crystal  method  strain and crowding energy [eV per dimer]  ionisation energy [eV]
oxygen-bridged silicon dimer functionalized with H2N– (left) and –CH3 (right)  DFT (PBE)  0.30  3.89